- hexagonal Mn3Sn2Ge in P6/mmm: DFT (r2SCAN) bare plasma frequency ω_pl 4.24 eV, Fermi velocity v_F (rms) 5.72 ×10⁵ m/s, ρ_0λ product 16.8 ×10⁻¹⁶ Ω m², smallest intraband plasma frequency 3.41 eV, plasma frequency along the direction where it is highest 5.53 eV, ρ_0λ along the best axis 11.7 ×10⁻¹⁶ Ω m²
- ZnInSb2 in I-42d: r2SCAN+rVV10 bare plasma frequency ω_pl 4.35 eV, Fermi velocity v_F (rms) 6.40 ×10⁵ m/s, ρ_0λ product 18.6 ×10⁻¹⁶ Ω m², smallest intraband plasma frequency 4.27 eV, plasma frequency along the direction where it is highest 4.50 eV, ρ_0λ along the best axis 17.7 ×10⁻¹⁶ Ω m²
- Fe5Ni2Pt in I4/mmm: DFT (r2SCAN) bare plasma frequency ω_pl 5.93 eV, Fermi velocity v_F (rms) 5.27 ×10⁵ m/s, ρ_0λ product 9.13 ×10⁻¹⁶ Ω m², smallest intraband plasma frequency 5.56 eV, plasma frequency along the direction where it is highest 6.10 eV, ρ_0λ along the best axis 7.97 ×10⁻¹⁶ Ω m²
- orthorhombic CaRhSi2 in Cmcm: DFT (r2SCAN) bare plasma frequency ω_pl 5.19 eV, Fermi velocity v_F (rms) 7.00 ×10⁵ m/s, ρ_0λ product 13.1 ×10⁻¹⁶ Ω m², smallest intraband plasma frequency 3.50 eV, plasma frequency along the direction where it is highest 6.55 eV, ρ_0λ along the best axis 8.07 ×10⁻¹⁶ Ω m²